First-principles data

According to r²SCAN+rVV10, a self-trapped electron polaron in Mg₄SnSe₆ (Cc) has an energy level below the conduction band minimum of 0.93 eV and a distortion energy E_dist of 0.93 eV.